We ran LDA on S4SnTi (space group Imma, No. 74) and found that its cell volume V is 488.5 Å³ and its number of atoms in the cell is 24. We ran r2SCAN on CuGeP3Si (space group Cc, No. 9) and found that its volume of the unit cell is 442.1 Å³ and its number of atoms in the cell is 24. When B2Fe3Pd (space group P-1, No. 2) is calculated with r2SCAN, the unit cell volume (Z = 2) is 120.7 Å³. We ran r2SCAN+rVV10 on O5Tl5V (space group P2_1, No. 4) and found that its unit cell volume is 443.5 Å³, its number of atoms in the cell is 22 and its volume per atom is 20.16 Å³.